{"compound": "YTi2Pd9", "space_group": "P4/mmm, tetragonal", "method": "r2SCAN", "imaginary part of the interband dielectric function at 3 eV": 30, "imaginary part of the interband dielectric function at 5 eV": 7.4}